Simulation summary

Sn3Cu2AgS8 [R-3m] / PBEsol / volume of the unit cell (hexagonal axes): 875.8 Å³ / number of atoms in the cell: 42 / volume per atom: 20.85 Å³